ZrTi2NiIr2Al3 (Amm2, No. 38) / r²SCAN / mean net atomic charge of Zr from Bader analysis: 1.57 e / mean net atomic charge of Ti from Bader analysis: 1.47 e / mean net atomic charge of Ni from Bader analysis: -3.05 e / mean net atomic charge of Ir from Bader analysis: -2.92 e / mean net atomic charge of Al from Bader analysis: 1.46 e
Li2PbSiSeS3 (Cm, No. 8) / r²SCAN / m* of holes at 14° from the c-axis: 0.31 m0 / m*h,b: 0.88 m0 / effective hole mass along a direction tilted 14° from the normal to the b–c plane: 1.2 m0
Hf4Ir3Pd (Pm) / r²SCAN / unscreened Drude ħω_p: 3.33 eV / minimum Drude plasma frequency over polarization directions: 3.14 eV / lowest plasmon energy: 13.70 eV / solar absorptivity of the opaque material: 47 % / luminous transmittance of a 10 nm thick film: 27 % / width of the hyperbolic frequency range: 0.00 eV
P63/mmc Lu(10-10) on Pnna GeAsSe(001) / r²SCAN+rVV10 (remark: this method failed a lab check: work of separation) / W_sep: 2.79 J/m2
NaScSn2F8 (P-1, No. 2) / HSE / theoretical band gap Eg: 5.22 eV
ScBi3Ti2O9 (C2/m) / HSE (remark: doubtful: it includes the strain energy of another functional's geometry) / formation energy: -2.11 eV atom⁻¹
CdZnTe2 (I-42d), Al on Zn's site / HSE / (+1/0) donor level above the valence band: 1.86 eV / (+1/0) donor level below the conduction band: 0.01 eV
LiCr2PaO8 (I-4m2) / r²SCAN / number of electrons in occupied 2p states per O atom: 4.7 / O 2p-band center vs. VBM (occupied states): -4.09 eV
TiO2 (Pnma, No. 62), hole transport / HSE06 + spin-orbit coupling / Seebeck coefficient (1e+18 cm⁻³ doping, 600 K): 810 uV/K / Seebeck coefficient (1e+19 cm⁻³ doping, 600 K): 612 uV/K / Seebeck coefficient (1e+20 cm⁻³ doping, 600 K): 414 uV/K / Seebeck coefficient (1e+21 cm⁻³ doping, 600 K): 221 uV/K
VO, (11-20) film, about 9 Å thick / GGA-PBEsol (remark: doubtful) / DOS within ~0.2 eV of EF: 0.650 states/eV per atom / degree of spin polarisation around EF: 21.90 % / maximum atom-resolved spin moment: 1.062 Bohr magnetons
Fe4Co5 (I4/mmm, No. 139) / r²SCAN (remark: doubtful: it relaxed to a cell whose proportions differ from the given one's by over 8%) / frequency of the lowest Γ-point optical mode (negative values denote imaginary frequencies): 117.2 cm⁻¹
WO2I2 (P4/mmm, No. 123) / r²SCAN+rVV10 / interband absorption onset energy: 0.83 eV / Q_LSP (−ε′/ε″) at 633 nm: 0.20 / solar absorptivity of the opaque material: 59 % / luminous transmittance of a 10 nm thick film: 44 % / width of the hyperbolic frequency range: 0.29 eV / mean ε2 over 800–2500 nm (interband only, no Drude term): 5.5
Li2CdSiO4 (Pmn2_1, No. 31), hole transport / r²SCAN + spin-orbit coupling / Seebeck coefficient (1e+18 cm⁻³ doping, 300 K): 736 uV/K / Seebeck coefficient (1e+19 cm⁻³ doping, 300 K): 538 uV/K / Seebeck coefficient (1e+20 cm⁻³ doping, 300 K): 341 uV/K / Seebeck coefficient (1e+21 cm⁻³ doping, 300 K): 161 uV/K
Cs2AgAlCl6 (Fm-3m, No. 225), carriers: both / full matrix elements in PBEsol, on HSE06's bands / electron mobility calculated with full electron–phonon matrix elements: 37 cm²/(V s) / full-matrix-element hole mobility: 1 cm²/(V s)
Th3Pt (Cmcm) / r²SCAN / density of states at the Fermi energy including spin-orbit interaction: 1.02 per eV per atom
Na3ThBr7 (Cm, No. 8) / r²SCAN+rVV10 / hole mass mh at 25 degrees from [101]: 1.0 m0 / hole mass mh at 2 degrees from [10−1]: 5.5 m0 / m*h,b: 5.8 m0